C<sub>15</sub>H<sub>15</sub>MnN<sub>4</sub>O<sub>5</sub> in P-1 by r2SCAN+rVV10 => electron occupation of the 2p subshell per nitrogen atom 3.2, centroid of the occupied N 2p PDOS (E<sub>VBM</sub> = 0) -5.44 eV, electron occupation of the 1s subshell per hydrogen atom 0.6, centroid of the occupied H 1s PDOS (E<sub>VBM</sub> = 0) -5.28 eV
C15H16ClN3O4 in P-1 by r2SCAN+rVV10 => electron occupation of the 2p subshell per nitrogen atom 3.3, centroid of the occupied N 2p PDOS (E<sub>VBM</sub> = 0) -6.43 eV, electron occupation of the 3p subshell per chlorine atom 1.4, centroid of the occupied Cl 3p PDOS (E<sub>VBM</sub> = 0) -8.65 eV
PaRhIn<sub>5</sub> in P4/mmm by r2SCAN meta-GGA => electron occupation of the 5s subshell per indium atom 1.0, occupied In 5s band center relative to the Fermi level -5.72 eV, electron occupation of the 5p subshell per indium atom 1.8, occupied In 5p band center relative to the Fermi level -3.13 eV
spinel Cu<sub>2</sub>GeO<sub>4</sub> in I4<sub>1</sub>/amd by r2SCAN meta-GGA => electron occupation of the 3d subshell per copper atom 9.2, centroid of the occupied Cu 3d PDOS (E<sub>VBM</sub> = 0) -2.09 eV, electron occupation of the 4s subshell per germanium atom 0.5, centroid of the occupied Ge 4s PDOS (E<sub>VBM</sub> = 0) -8.31 eV, electron occupation of the 4p subshell per germanium atom 1.0, centroid of the occupied Ge 4p PDOS (E<sub>VBM</sub> = 0) -5.14 eV
Zr<sub>2</sub>NbGa in P4/mmm by r2SCAN meta-GGA => electron occupation of the 4d subshell per zirconium atom 3.1, occupied Zr 4d band center relative to the Fermi level -1.66 eV, electron occupation of the 4d subshell per niobium atom 4.3, occupied Nb 4d band center relative to the Fermi level -1.46 eV, electron occupation of the 4s subshell per gallium atom 1.1, occupied Ga 4s band center relative to the Fermi level -6.81 eV
sodium cadmium phosphate in Pnma by r2SCAN meta-GGA => electron occupation of the 4d subshell per cadmium atom 9.9, centroid of the occupied Cd 4d PDOS (E<sub>VBM</sub> = 0) -6.00 eV, electron occupation of the 3p subshell per phosphorus atom 1.1, centroid of the occupied P 3p PDOS (E<sub>VBM</sub> = 0) -4.72 eV, electron occupation of the 2p subshell per oxygen atom 5.1, centroid of the occupied O 2p PDOS (E<sub>VBM</sub> = 0) -2.59 eV
Rh<sub>2</sub>Al<sub>9</sub> in P2<sub>1</sub>/c by r2SCAN meta-GGA => electron occupation of the 4d subshell per rhodium atom 8.5, occupied Rh 4d band center relative to the Fermi level -3.72 eV, electron occupation of the 3p subshell per aluminum atom 2.1, occupied Al 3p band center relative to the Fermi level -4.04 eV
Tl<sub>3</sub>TiCl<sub>7</sub> in Cm by r2SCAN+rVV10 => electron occupation of the 6s subshell per thallium atom 1.9, centroid of the occupied Tl 6s PDOS (E<sub>VBM</sub> = 0) -3.10 eV, electron occupation of the 6p subshell per thallium atom 0.8, electron occupation of the 3d subshell per titanium atom 2.4, electron occupation of the 3p subshell per chlorine atom 5.4, centroid of the occupied Cl 3p PDOS (E<sub>VBM</sub> = 0) -2.18 eV